Computed values

YCo2In in P63/mmc was studied in PBEsol+DMFT, where its electronic heat capacity coefficient γ equals 38.432 mJ/(mol K²).
monoclinic MgMn₂S₄ in P2/m was studied in r2SCAN, where its isochoric heat capacity (50 K) equals 34.3 J/(mol K), its isochoric heat capacity (100 K) equals 85.4 J/(mol K), its isochoric heat capacity (200 K) equals 139.3 J/(mol K), its isochoric heat capacity (298 K) equals 156.8 J/(mol K), its isochoric heat capacity (600 K) equals 170.1 J/(mol K) and its isochoric heat capacity (1000 K) equals 172.9 J/(mol K).
orthorhombic Nb₁₄PtGa in Cmmm was studied in r2SCAN, where its energy above hull equals 47 meV/atom, its cohesive energy equals 6.31 eV/atom, its states at Fermi level equals 0.91 per eV per atom, its unenhanced Sommerfeld coefficient equals 34.4 mJ/(mol K²), its density equals 9.23 g/cm³ and its formation energy with spin-orbit coupling equals -0.150 eV/atom.
Ni3In with Sn on 3 of 6 In sites was studied in r2SCAN, where its volume change on forming from the elements equals -14.0 %, its heat of formation equals -0.110 eV/atom and its energy above competing phases equals 0.029 eV/atom.
L12 Ni₃Co was studied in PBEsol+DMFT, where its electronic heat capacity coefficient γ equals 112.36 mJ/(mol K²).
Within r2SCAN, tetragonal Hf₂CoPdCu₂Al₂ in P4̄m2 is found to have an energy above hull of 32 meV/atom, a cohesive energy of 5.08 eV/atom, a states at Fermi level of 0.33 per eV per atom, an unenhanced Sommerfeld coefficient of 6.32 mJ/(mol K²), a density of 9.79 g/cm³ and a formation energy with spin-orbit coupling of -0.511 eV/atom.
Within r2SCAN, tetragonal Cu₂InBS₄ in I4̄ is found to have an isochoric heat capacity (50 K) of 46.4 J/(mol K), an isochoric heat capacity (100 K) of 92.8 J/(mol K), an isochoric heat capacity (200 K) of 146.4 J/(mol K), an isochoric heat capacity (298 K) of 170.4 J/(mol K), an isochoric heat capacity (600 K) of 191.2 J/(mol K) and an isochoric heat capacity (1000 K) of 196.0 J/(mol K).
Within PBEsol+DMFT, triclinic V₂MoSe₆ in P1 (Cm order) is found to have an electronic heat capacity coefficient γ of 9.603 mJ/(mol K²).